DFT results

r²SCAN predicts that ScNi2Si3 [I4/mmm, #139] has a ⟨ε_2^inter⟩ (λ = 800–2500 nm) of 28.5, an average C_abs/V of a small sphere in water (λ = 700–1350 nm) of 6.7 μm² per μm³ and an average C_abs/V of a small sphere in water (λ = 400–700 nm) of 13.2 μm² per μm³.
r²SCAN gives Mg2Zn [I4/mmm, #139] a ⟨ε_2^inter⟩ (λ = 800–2500 nm) of 45.8, an average C_abs/V of a small sphere in water (λ = 700–1350 nm) of 1.6 μm² per μm³ and an average C_abs/V of a small sphere in water (λ = 400–700 nm) of 5.4 μm² per μm³.